Computed values

r2SCAN+rVV10 predicts that C$_{22}$H$_{18}$CuLu$_{2}$N$_{2}$O$_{18}$ [P$\bar{1}$, #2] has a mean Bader basin volume V$_{Bader}$ of N of 12.4 Å^3, a mean Bader basin volume V$_{Bader}$ of H of 5.2 Å^3, a mean Bader basin volume V$_{Bader}$ of Lu of 11.4 Å^3, a mean Bader basin volume V$_{Bader}$ of Cu of 10.1 Å^3, a mean Bader basin volume V$_{Bader}$ of C of 7.8 Å^3 and a mean Bader basin volume V$_{Bader}$ of O of 16.2 Å^3.
QSGW predicts that TaAlCa$_{2}$O$_{6}$ [Fm$\bar{3}$m, #225] has a computed band-gap energy of 6.71 eV.
r2SCAN+rVV10 gives BaZrBi2 [R-3m] a bulk elastic modulus of 50 GPa.
GGA-PBEsol gives C38-type manganese aluminum germanide (under uniaxial strain of +1% in the [001] direction) a minimum optical phonon frequency ω$_{min}$ at the Γ point (imaginary modes negative) of 125.1 cm^-1.